Fe8 Mo3 Sc1 (P3m1) was studied in r²SCAN, where its bulk modulus B equals 173 GPa.
Bi2 Ge1 Te4 (R3̄m) was studied in HSE06 + SOC, where its intrinsic σ/τ along the a axis at 300 K equals 0.24 ×10¹⁸ per Ω m s, its intrinsic σ/τ along the a axis at 600 K equals 1.6 ×10¹⁸ per Ω m s, its intrinsic σ/τ along the a axis at 900 K equals 4.3 ×10¹⁸ per Ω m s, its undoped electrical conductivity over relaxation time along the c axis at 300 K equals 0.016 ×10¹⁸ per Ω m s, its undoped electrical conductivity over relaxation time along the c axis at 600 K equals 0.25 ×10¹⁸ per Ω m s and its undoped electrical conductivity over relaxation time along the c axis at 900 K equals 1.0 ×10¹⁸ per Ω m s.
K1 N11 Si6 Th2 (P4bm) was studied in r²SCAN, where its crystal density equals 5.50 g/cm3, its formation energy ΔEcp relative to the most competing phases equals 11 meV per atom and its cohesive energy per atom equals 6.03 eV/atom.
F7 Mo1 Rb2 (Pmn2₁) was studied in r²SCAN+U shifted to the HSE06 gap, where its calculated E_onset − Eg equals 3.00 eV, its E_onset (direct absorption, α = 10/μm) equals 5.63 eV, its α at 589 nm (direct transitions only) equals 0.00 per μm and its theoretical maximum power conversion efficiency of a 0.5 μm thick solar cell from direct absorption equals 1.2 %.
Ir2 Ru1 V1 (Ama2) was studied in r²SCAN, where its E_form equals -0.4 eV/atom.
BeCr2PaO6 (P1) was studied in r²SCAN+U, where its valence-band separation Ev1 − Ev2 within the VBM spin channel equals 0.97 eV.
wurtzite-stannite Cu₂HgSiS₄ was studied in r²SCAN with HSE06 band edges, where its p-type Fermi-level pinning energy relative to the valence band maximum equals 0.16 eV and its n-type doping limit below the CBM equals 0.68 eV.
Substitutional Bi on the Ge site (9-fold site) in Ge5 Pt5 Ta4 (P1) (sublattice concentration 1/10) was studied in r²SCAN, where its substitution energy equals 2.1 eV.